Al0.9375Ga0.0625As0.8125P0.1875/In0.0625Al0.5Ga0.4375As grown on GaAs(001) by HSE06+SOC → CBO (In0.0625Al0.5Ga0.4375As − Al0.9375Ga0.0625As0.8125P0.1875) 0.301 eV, VBO (Al0.9375Ga0.0625As0.8125P0.1875 − In0.0625Al0.5Ga0.4375As) -0.356 eV, theoretical energy gap of Al0.9375Ga0.0625As0.8125P0.1875 1.956 eV, theoretical energy gap of In0.0625Al0.5Ga0.4375As 1.901 eV
SrUP2S8 in P42/mbc by r²SCAN+rVV10 → principal component of the electric field gradient at the strontium site 2.34 ×10²¹ V/m², EFG asymmetry parameter η at the Sr site 0.67, unsigned quadrupole coupling constant (QCC) of Sr 17.2 MHz, highest-frequency Sr NQR line 2.77 MHz, principal component of the electric field gradient at the phosphorus site -1.76 ×10²¹ V/m², EFG asymmetry parameter η at the P site 0.21
Cu3In in I4/mmm, no. 139 by r²SCAN+rVV10 → atomic volume 13.6 A^3/atom
LaZnSi3 in I-4m2, no. 119 by MACE-MPA-0 (machine-learned potential) → atomic volume 19.1 A^3/atom